DFT results

crystal & symmetry & method & result \\
\hline
ordered Cs0.5Rb0.5H & R-3m & MACE-MPA-0 (machine-learned potential) & volume of the conventional unit cell (hexagonal axes) 353.4 Å³; number of atoms in the cell 12 \\
LaPO4 & P21/c & r²SCAN, at 300 K with vibrations & cell volume 312.0 Å³; number of atoms in the cell 24; volume per atom 13.00 Å³ \\